Simulation summary

GeSeTe (space group No. 71)
functional: r²SCAN+rVV10
mass density: 5.15 g/cc
measured: GeSeTe (α): density = 5.6 g/cm³

FeLa$_{2}$P$_{3}$Rh$_{4}$ (space group No. 115)
functional: r²SCAN
mass density: 8.198 g/cc
average nearest-neighbor distance: 2.552 Å
length of lattice vector a: 4.135 Å
c: 9.932 Å
average first-shell bond length around the P site: 2.437 Å

hafnium monoboride (space group No. 63)
functional: r²SCAN
mass density: 12.19 g/cc
cohesive energy of the solid: 7.09 eV atom⁻¹
DOS at the Fermi level: 0.391 per eV per atom
measured: HfB (cubic, Fm-3m): density = 12.8 g/cm³ (theoretical density)

orthorhombic perovskite iron(II) titanate
functional: r²SCAN
remark: not the ground state
mass density: 5.016 g/cc
average nearest-neighbor distance: 1.973 Å
length of lattice vector a: 5.199 Å
cell parameter along the b axis: 7.457 Å
c: 5.183 Å
Fe-site bond length averaged over the 8 nearest neighbours: 2.345 Å
measured: FeTiO3 (rhombohedral, R-3): density = 4.72 g/cm³ (298 K)

AcRh2Sn2 (space group P4/nmm)
functional: r²SCAN
mass density: 9.82 g/cc
energy above the convex hull of competing phases: -49 meV/atom
cohesive energy of the solid: 4.98 eV atom⁻¹
DOS at the Fermi level: 0.69 per eV per atom

NaC$_{2}$H$_{3}$N$_{4}$·2H$_{2}$O (space group No. 62)
functional: r²SCAN+rVV10
mass density: 1.70 g/cc
energy above the convex hull of competing phases: 155 meV/atom
cohesive energy of the solid: 4.12 eV atom⁻¹

GaLi$_{2}$Mg (space group No. 216)
functional: r²SCAN
mass density: 2.62 g/cc
energy above the convex hull of competing phases: 6 meV/atom
cohesive energy of the solid: 2.18 eV atom⁻¹
DOS at the Fermi level: 0.28 per eV per atom

Mg$_{2}$NiP$_{2}$ (space group No. 119)
functional: r²SCAN+rVV10
mass density: 2.96 g/cc
energy above the convex hull of competing phases: 406 meV/atom
cohesive energy of the solid: 3.44 eV atom⁻¹
DOS at the Fermi level: 0.49 per eV per atom